Calculated properties

| Compound | Theory | Remark | Cahill-Pohl minimum thermal conductivity at 300 K [W/(m K)] | Cahill-Pohl minimum thermal conductivity at high temperature [W/(m K)] | Longitudinal speed of sound [km/s] | Transverse speed of sound [km/s] |
|---|---|---|---|---|---|---|
| amorphous silicon calcium oxynitride (Ca/(Si+Ca) = 0.15, N/(N+O) = 0.52) | r2SCAN+rVV10 | a learned potential made the glass | 1.4 | 1.8 | 8.09 | 4.62 |
| amorphous Si95Zr5 oxynitride with 59% N | r2SCAN+rVV10 | a learned potential made the glass | 1.4 | 1.9 | 8.38 | 4.77 |
| amorphous Te0.53Sb0.39Ge0.08 | r2SCAN+rVV10 | a learned potential made the glass; its conductivities tend to be high | 0.25 | 0.25 | 2.26 | 1.25 |
| amorphous Hf74Si19Al7 oxynitride with 48% N | r2SCAN+rVV10 | a learned potential made the glass | 0.98 | 1.1 | 5.19 | 2.74 |
| amorphous silicon-hydrogen (76 at.% Si and 24 at.% H, 2.240 g/cm3) | r2SCAN+rVV10 | a learned potential made the glass | 1.1 | 1.3 | 7.15 | 3.98 |
| amorphous C45N23Si17H15 at 3.127 g/cm³ | r2SCAN+rVV10 | a learned potential made the glass; the glass is under strong stress; the alloy has partly unmixed | 1.9 | 3.9 | 12.2 | 6.90 |
| amorphous silicon-carbon-nitrogen-hydrogen (45 at.% Si, 18 at.% C, 21 at.% N and 16 at.% H, 2.093 g/cm3) | r2SCAN+rVV10 | a learned potential made the glass | 1.3 | 1.6 | 7.72 | 4.80 |
| amorphous As0.5Se0.34Te0.16 | r2SCAN+rVV10 | a learned potential made the glass; its conductivities tend to be high | 0.26 | 0.27 | 2.23 | 1.17 |
| amorphous Sn0.44In0.21Ga0.18Al0.17O1.72 | r2SCAN+rVV10 | a learned potential made the glass | 1.0 | 1.2 | 5.53 | 2.91 |
| amorphous Ta0.54Zr0.46O2.27 | r2SCAN+rVV10 | a learned potential made the glass | 0.90 | 1.0 | 4.72 | 2.54 |
| amorphous hafnium scandium aluminum oxynitride (Sc/(Hf+Sc+Al) = 0.28, Al/(Hf+Sc+Al) = 0.05, N/(N+O) = 0.5) | r2SCAN+rVV10 | a learned potential made the glass | 0.94 | 1.1 | 5.19 | 2.64 |
| amorphous Ta0.72Si0.21Ti0.07O2.36 | r2SCAN+rVV10 | a learned potential made the glass | 0.76 | 0.82 | 4.06 | 2.35 |
| amorphous Ge0.5Ta0.5O2.25 | r2SCAN+rVV10 | a learned potential made the glass | 0.75 | 0.80 | 3.93 | 2.28 |
| amorphous silicon oxynitride (N/(N+O) = 0.15) | r2SCAN+rVV10 | a learned potential made the glass | 1.2 | 1.4 | 6.79 | 4.04 |
| amorphous Se0.57Ge0.17Si0.14Te0.12 | r2SCAN+rVV10 | a learned potential made the glass; its conductivities tend to be high | 0.25 | 0.25 | 2.19 | 1.21 |
| amorphous In38Zn34Hf28 oxide | r2SCAN+rVV10 | a learned potential made the glass | 0.87 | 0.96 | 4.70 | 2.36 |
| amorphous Al0.61Si0.25Ti0.14O1.7 | r2SCAN+rVV10 | a learned potential made the glass | 1.3 | 1.7 | 7.28 | 4.04 |
| amorphous Ga0.39Ta0.33Hf0.28O1.97 | r2SCAN+rVV10 | a learned potential made the glass | 0.86 | 0.95 | 4.61 | 2.37 |
| amorphous Si88Ca12 oxynitride with 51% N | r2SCAN+rVV10 | a learned potential made the glass | 1.3 | 1.7 | 7.65 | 4.38 |